formula	space group	method	result
InS2Tl	Fd-3m, #227	r2SCAN+rVV10	cell volume V (64 atoms) 1506 Å³; volume per atom 23.53 Å³
PdPtSeTe3	P3m1, #156	vdW-DF3-opt2	cell volume V 141.9 Å³; number of formula units Z 1; volume per atom 23.66 Å³
Li4NpO6Zn	C2, #5	r²SCAN	cell volume V 235.2 Å³; number of formula units Z 2; volume per atom 9.800 Å³
CoNb2Rh	C2/m, #12	SevenNet-l3i5 (machine-learned potential)	cell volume V 245.1 Å³; number of formula units Z 4
stannite Cu2Se4SnZn	-	r²SCAN	cell volume V (Z = 2) 369.6 Å³
CaSr15	P4/mmm, #123	r²SCAN	cell volume V 899.0 Å³; number of formula units Z 1; volume per atom 56.19 Å³
NW	Pnma, #62	PET-OMat-S (machine-learned potential)	cell volume V 82.47 Å³; number of atoms in the cell 8
AuCaPdZn	R3m, #160	SOGGA	cell volume V (hexagonal axes, Z = 3) 237.3 Å³
FePPd	P4/nmm, #129	r²SCAN	cell volume V 76.07 Å³; number of formula units Z 2
HgPbSe2	P-4m2, #115	r²SCAN	cell volume V 138.1 Å³; number of atoms in the cell 4
InAl11O17	P63/mmc	r²SCAN	cell volume V (Z = 2) 620.1 Å³; volume per atom 10.69 Å³
Gd2H2KS2	R-3m, #166	r²SCAN	cell volume V (hexagonal axes) 425.0 Å³; number of formula units Z 3